First-principles data

At the PET-OMat-S (machine-learned potential) level, V(Pd)^0 (next to 3 Au, 2 Fe and 7 Pd) in FePd3Au (C2/c) (relative to the pure elements, supercell of 30 atoms) shows a formation energy E_f of 1.3 eV.
At the r²SCAN level, a neutral Sr vacancy in SrIr2Si2 (I4/mmm) (Sr-rich) shows a formation energy E_f of 3.4 eV.
At the r²SCAN level, V(O)^0 in Ti6O (P-31c) (O-rich) shows a formation energy E_f of 6.5 eV.
According to r2SCAN+SOC, a neutral Ca vacancy in Ca2HfIr3 (P63/mmc) (36-atom cell, from the pure elements) (remark: doubtful: it includes the strain energy of another functional's geometry) has a formation energy E_f of 2.1 eV.
At the MS0 level, a neutral Si-on-Sn antisite (site 1 of 2) in Sn3Si5 (P-4m2) (32-atom cell, Sn-rich) (remark: doubtful: it includes the strain energy of another functional's geometry) shows a formation energy E_f of -0.7 eV.
According to r²SCAN, V(Te)^0 in SrAgTeF (P4/nmm) (Te-rich) has a formation energy E_f of 2.3 eV.
At the MACE-MPA-0 (machine-learned potential) level, V(Ni)^0 (site 1 of 4) in Fe4PdNi7 (P-1) (relative to the pure elements, supercell of 24 atoms) shows a formation energy E_f of 1.5 eV.
At the MACE-MPA-0 (machine-learned potential) level, V(O)^0 in bismoclite (bismuthyl chloride) (relative to the pure elements, supercell of 24 atoms) (remark: doubtful: it includes the strain energy of another functional's geometry) shows a formation energy E_f of 4.3 eV.